DFT results

formula & symmetry & system & method & remark & result \\
\hline
orthorhombic Ca$_{23}$NiHf$_{4}$O$_{32}$(001) & Cmmm & - & r²SCAN & - & surface energy 0.82 J/m2 \\
hexagonal Ca$_{2}$PdCuP$_{2}$ & P$\bar{6}$m2 & - & r²SCAN & - & bulk modulus 84 GPa \\
V4AuAlC2 & P-6m2 & - & r²SCAN & - & energy of formation -0.52 eV/atom \\
rhombohedral Hf$_{2}$SnN & R3m & - & r²SCAN & - & plasma frequency 5.28 eV; rms Fermi velocity 7.34 ×10⁵ m/s; resistivity times mean free path 13.3 ×10⁻¹⁶ Ω m²; lowest plasma frequency 3.18 eV; highest plasma frequency 6.06 eV; resistivity times mean free path along best axis 10.2 ×10⁻¹⁶ Ω m² \\
rhombohedral ZnIn$_{2}$TiO$_{6}$ & R3 & - & r²SCAN & - & nearest neighbours (Ti–O) 1.88 Å; nearest neighbours (Zn–O) 1.97 Å; nearest neighbours (In–O) 2.11 Å \\
FeCo5 & C2/m & - & r²SCAN & - & elastic constant (C44) 71.1 GPa; elastic constant (C55) 68.3 GPa; elastic constant (C66) 106 GPa; elastic constant (C15) 50.2 GPa; elastic constant (C25) -50.2 GPa; elastic constant (C35) 3.7 GPa \\
triclinic C$_{8}$H$_{10}$BrNO & P$\bar{1}$ & - & r2SCAN+SOC & - & valence spin splitting 0.00 meV; valence spin splitting coefficient α 0.00 eV Å; conduction spin splitting 0.00 meV; conduction spin splitting coefficient α 0.00 eV Å \\
triclinic Li$_{2}$IrTeSe$_{5}$ & P$\bar{1}$ & - & r²SCAN & - & volume 21.8 Å³/atom \\
MgTa2O6 & P42/mnm & Mg on Ta's site, in the growth that favours it most & r2SCAN with HSE06 band edges & further charges may be stable & formation energy with Fermi level at valence band top (charge -2) 6.22 eV; formation energy with Fermi level at valence band top (charge -3) 7.17 eV \\
monoclinic Na$_{2}$Ag$_{2}$CdCl$_{6}$ & C2/m & - & r²SCAN & - & field gradient Vzz (Cd) -5.01 ×10²¹ V/m²; field gradient's asymmetry (Cd) 0.19 \\
hexagonal MgNi$_{6}$P$_{4}$ & P$\bar{6}$m2 & - & r²SCAN & - & absorption of a small sphere in water (400 to 700 nm) 17 μm²/μm³; absorption of a small sphere in water (700 to 1350 nm) 6.8 μm²/μm³ \\
trigonal Sr$_{3}$Fe$_{2}$NbO$_{9}$ & P$\bar{3}$m1 & - & r2SCAN+U & - & mean Bader charge (Sr) 1.64 e; mean Bader charge (Fe) 1.97 e; mean Bader charge (Nb) 2.82 e; mean Bader charge (O) -1.30 e \\